Simulation summary

Crystal & Symmetry & Functional & Result \\
\hline
Ag$_{2}$Te$_{4}$TiZn & #82 & BEEF-vdW & volume of the unit cell 519.4 Å³; number of atoms in the cell 16 \\
InYZn & #74 & PET-OMat-S (machine-learned potential) & unit-cell volume 269.1 Å³; number of atoms in the cell 12 \\